compound  space group  system  functional  electronic heat capacity coefficient γ [mJ/(mol K²)]
Ti<sub>2</sub>V<sub>4</sub>CN<sub>5</sub>  P3m1  lattice fixed to that of Ti<sub>2</sub>W<sub>4</sub>CN<sub>5</sub>  PBEsol+DMFT  31.16
RuRh<sub>2</sub>Pt  I-4m2  -  PBEsol+DMFT  13.204
TiTa2Ge6  C222  (001) surface, 6.7 Å film  PBEsol+DMFT  13.176
Sc<sub>4</sub>RuZnGa<sub>2</sub>(10-10) surface  R-3m  film thickness 4.0 Å  PBEsol+DMFT  19.704
V<sub>2</sub>MoFe  Fm-3m  -  PBEsol+DMFT  4.356
Gd<sub>2</sub>CuO<sub>4</sub>  I4/mmm  -  PBEsol+DMFT  3.402
FeSnAl  I4mm  -  PBEsol+DMFT  32.34
Nb<sub>2</sub>Pd  Fmmm  -  PBEsol+DMFT  5.280
CaRhCl<sub>6</sub>  R-3  applied [0001]–[11-20] shear of +1.12%  PBEsol+DMFT  30.672
hexagonal Co<sub>3</sub>N  -  under biaxial strain of +0.8% in the (10-10) plane  PBEsol+DMFT  42.40
Zr<sub>3</sub>NbS<sub>8</sub>  R-3m  nanosheet, 1-layer  PBEsol+DMFT  20.94
RhIn<sub>4</sub>(001) surface  P4/mmm  film thickness 12.0 Å  PBEsol+DMFT  4.400
VWFe<sub>2</sub>(110) surface  P4/mmm  film thickness 5.8 Å  PBEsol+DMFT  18.416
D019 MoCo<sub>3</sub>  P6<sub>3</sub>/mmc  under biaxial strain of +0.5% in the (0001) plane  PBEsol+DMFT  16.656
Hf<sub>3</sub>VP<sub>4</sub>  P3m1  lattice fixed to that of Hf<sub>3</sub>TiP<sub>4</sub>  PBEsol+DMFT  19.632
Ti<sub>3</sub>Zr  P-6m2  lattice fixed to that of Sc<sub>3</sub>Zr  PBEsol+DMFT  13.520
La<sub>2</sub>Mn<sub>4</sub>AlGa<sub>3</sub>C<sub>2</sub>  I4mm  -  PBEsol+DMFT  138.6
L12 Ni<sub>3</sub>Ge  Pm-3m  -  PBEsol+DMFT  7.832
MoW<sub>5</sub>  C2/m  -  PBEsol+DMFT  6.960
YNbSi  I4/mmm  (100) surface, 3.9 Å film  PBEsol+DMFT  13.935
CaYRh<sub>4</sub>Sn<sub>2</sub>  P-6m2  -  PBEsol+DMFT  13.144
Ru2IrCo4  Cm  -  PBEsol+DMFT  52.087
Ni<sub>4</sub>S  P-42<sub>1</sub>c  -  PBEsol+DMFT  15.515
CoNi<sub>2</sub>Te<sub>2</sub>(010) surface  Ibam  film thickness 10.4 Å  PBEsol+DMFT  14.895
WCo<sub>5</sub>(10-10) surface  P-62m  film thickness 7.5 Å  PBEsol+DMFT  85.26
WNi4Al  F-43m  -  PBEsol+DMFT  22.044
Ti<sub>2</sub>MoAu  Fm-3m  -  PBEsol+DMFT  11.084
IrPtNiGa  P4/nmm  -  PBEsol+DMFT  18.492
CrIr<sub>3</sub>  Pm-3m  -  PBEsol+DMFT  16.224
TiWMoCo  Imm2  uniaxial strain ε = +1% along [010]  PBEsol+DMFT  15.900
LaTiAlGe<sub>2</sub>  I-4m2  -  PBEsol+DMFT  9.520
Pt<sub>5</sub>Ni<sub>4</sub>  -  (001)-oriented film, around 8 Å thick, {210} surface in the parent cubic setting, substitutional Ir on the outermost Ni sites  PBEsol+DMFT  48.564